Computed values

Task: estimate the r²SCAN result for V2O5 in Cc (remark: signs depend on the cell's orientation).
Answer: nonlinear optical coefficient d11 25.1 pm/V, nonlinear optical coefficient d33 18.8 pm/V, nonlinear optical coefficient d13 -6.27 pm/V, nonlinear optical coefficient d12 4.74 pm/V, nonlinear optical coefficient d32 3.89 pm/V and nonlinear optical coefficient d31 3.84 pm/V

Q: What does r2SCAN + spin-orbit coupling give for FrAl(SO4)2 in P-3?
A: The VB spin splitting is 0.00 meV, the valence-band spin-splitting constant is 0.00 eV Å, the spin splitting of the conduction band is 0.00 meV and the SOC-induced spin-splitting parameter α (conduction band) is 0.00 eV Å.